Simulation summary

| Formula | Space group | Method | Reflectivity (450 nm) [%] | Reflectivity (550 nm) [%] | Reflectivity (633 nm) [%] | Reflectivity (650 nm) [%] |
|---|---|---|---|---|---|---|
| hexagonal Pt1 Re6 Rh1 | P-6m2, hexagonal | DFT-r2SCAN | 59 | 52 | 55 | 56 |